DFT results

* tetragonal Cr<sub>2</sub>Ga<sub>4</sub>Sc (I4/mmm): r²SCAN bulk modulus 90 GPa
* V<sub>0.5</sub>Nb<sub>0.5</sub>B<sub>2</sub> (P6/mmm), statistically disordered mixed crystal: r²SCAN mixing energy 30.4 meV/atom, interaction parameter 0.365 eV per shared site, density 6.05 g/cm³, volume above Vegard's law 1.0 %
* Pd8Cu2In (C2/m): r²SCAN net moment 0.00 μB per atom
* monoclinic InPS<sub>2</sub>Se<sub>2</sub> (C2): r²SCAN lowest optical phonon at the zone centre (negative if imaginary) 52.88 cm⁻¹, mean electronic relative permittivity 5.684, long-wavelength refractive index (mean over directions) 2.384
* monoclinic Cd<sub>3</sub>SSe<sub>2</sub> (Cc), substitutional As impurity at the Se site: r²SCAN+rVV10, against HSE06's band edges defect's deepest level, from the nearer band edge 0.82 eV, defect's acceptor level, above the valence-band top 0.82 eV, defect's classical barrier to capture 0.28 eV, peak energy of the acceptor's emission 0.58 eV
* rhombohedral Ho<sub>2</sub>I<sub>2</sub>Si (R-3m): HSE06 density 5.83 g/cm³, energy above competing phases -23 meV/atom
* tetragonal Al<sub>3</sub>Cu<sub>2</sub>Ti (P4/mmm): r²SCAN density of states within about 0.2 eV of the Fermi level 0.361 states/eV per atom, Drude plasma energy (mean over directions) 4.889 eV, Drude plasma energy (in the basal plane) 4.856 eV, Drude plasma energy (along c) 4.953 eV, resistivity times mean free path, ρλ (mean over directions) 12.38 10⁻¹⁶ Ω m², resistivity times mean free path, ρλ (in the basal plane) 12.91 10⁻¹⁶ Ω m²
* rhombohedral BiLaO<sub>3</sub> (R3c): r²SCAN vibrational free energy (50 K) 45 meV/atom, vibrational free energy (100 K) 41 meV/atom, vibrational free energy (200 K) 25 meV/atom, vibrational free energy (298 K) 0.0 meV/atom, vibrational free energy (600 K) -117 meV/atom, vibrational free energy (1000 K) -331 meV/atom